The inner-shell 3d electrons of Ru atoms in Y$_{3}$RuO$_{7}$ (#20) (reference: ruthenium, in space group 194) was studied in r2SCAN, where its initial-state term of the binding energy shift ΔE$_{B}$ equals 1.26 eV.
Within r2SCAN, the La 3d core level of LaMn2GeP (I4mm) (reference: fcc lanthanum, in space group 225) is found to have an initial-state term of the binding energy shift ΔE$_{B}$ of -0.15 eV.
Within r2SCAN, the inner-shell 3d electrons of La atoms in La$_{6}$Mg$_{23}$Sb (#225) (reference: fcc lanthanum, in space group 225) is found to have an initial-state term of the binding energy shift ΔE$_{B}$ of 0.48 eV.